Simulation summary

formula, symmetry, method, result
Ge6 Se8 Sn1, "R3̄, #148", rev-vdW-DF2, unit cell volume (hexagonal axes) 1161 Å³; number of formula units Z 3; volume per atom 25.81 Å³
La3NiSi3, Imm2, SevenNet-l3i5 (machine-learned potential), cell volume V (Z = 2) 330.1 Å³; volume per atom 23.58 Å³
F2 O1 V1, "Cc, #9", r2SCAN+U, volume of the unit cell (16 atoms) 201.1 Å³; volume per atom 12.57 Å³
ZrTe, P-6m2, WC, unit cell volume (2 atoms) 46.64 Å³; volume per atom 23.32 Å³
MgHf2C, R3m, PET-MAD-S 1.6 (machine-learned potential), "cell volume (hexagonal axes, 12 atoms) 216.2 Å³"
zinc-blende GaAs, "F4̄3m, #216", BLYP, unit cell volume 203.8 Å³; number of formula units Z 4
Ba1 Cl2 O4, "Pmn2₁, #31", r2SCAN meta-GGA, volume of the unit cell (14 atoms) 242.9 Å³; volume per atom 17.35 Å³
Pt1 S1 Se3 Sn1, "C2/m, #12", DFT-LDA, volume of the unit cell 509.6 Å³; number of atoms in the cell 24